GdSBr in Pmmn, #59 by r²SCAN+rVV10 => density 5.02 g/cm³, energy above competing phases 27 meV/atom, cohesive energy 5.20 eV/atom [expt.: GdSBr (monoclinic, P21/c): density 5.62 g/cm³ (X-ray density)]
Sc2Sb in I4/mmm, #139 by DFT-r2SCAN => plasma frequency 2.83 eV, rms Fermi velocity 2.89 ×10⁵ m/s, resistivity times mean free path 18.8 ×10⁻¹⁶ Ω m², lowest plasma frequency 2.40 eV, highest plasma frequency 3.03 eV, resistivity times mean free path along best axis 16.3 ×10⁻¹⁶ Ω m²
La2MoTe3O12 in Pnma, #62 by r²SCAN shifted to the HSE06 gap => onset of direct absorption at 1 per μm 4.91 eV, theoretical onset above band gap 0.06 eV, onset of direct absorption at 10 per μm 5.01 eV, direct absorption at 589 nm 0.00 per μm, efficiency of an ideal solar cell 0.5 μm thick by direct absorption 0.0 %
K2LiInAs2 in Cmce, As vacancy, site 8f at 0 0.1 0.23, in the growth that favours it most by r²SCAN+rVV10 with HSE06 band edges (remark: further charges may be stable) => formation energy with Fermi level in mid gap 0.86 eV
K3OI in Pm-3m by r²SCAN+rVV10 => bulk modulus 24 GPa
Al2Ti2SiO9 in C2/c, #15 by DFT-r2SCAN => theoretical least direct gap 3.39 eV
W2FeIr9 in P4/mmm, #123 by DFT-r2SCAN => net magnetic moment 0.00 μB per atom
CaMg5P4 in P-3m1, #164, under biaxial strain of +1.6% in the (0001) plane by DFT-HSE06 (remark: without LO-TO splitting) => highest zone-center phonon frequency 356 cm⁻¹
Gd2O2(CO3) in Cmcm, #63 by DFT-HSE06 => theoretical least direct gap 5.84 eV
VMnCo4Ga2 in R-3m, #166 by DFT-r2SCAN => net magnetic moment 0.00 μB per atom
IrO(PO4) in C2/c, #15 by DFT-r2SCAN => log moment slope with log volume 0.41, hydrostatic bulk modulus 88.4 GPa
W2MoTe6 in P-6m2, #187, Cr at the Mo position, sublattice concentration 1/4 by DFT-HSE06 => theoretical widest gap near the Fermi level 0.935 eV, theoretical gap between filled and empty levels 0.935 eV
sillenite Bi12GeO20, Bi self-interstitial, at the allowed chemical potentials that minimize its formation energy by r²SCAN with HSE06 band edges (remark: further charges may be stable) => formation energy with Fermi level at valence band top (charge +3) -3.25 eV, formation energy with Fermi level at valence band top (charge +2) -0.42 eV
orthorhombic Si2N2O, C_{i} migration, q = 0 by DFT-HSE06 (remark: At the highest saddle the closed shell isn't the lowest electronic state; this method missed its lab check) => migration barrier (in all three dimensions) 3.64 eV
IrMoO6 in P21/c by DFT-r2SCAN (remark: has imaginary modes; without LO-TO splitting) => highest zone-center phonon frequency 964 cm⁻¹
Rb2TlNbCl6 in I4/m, #87 by r²SCAN+rVV10 => volume 30.8 Å³ per atom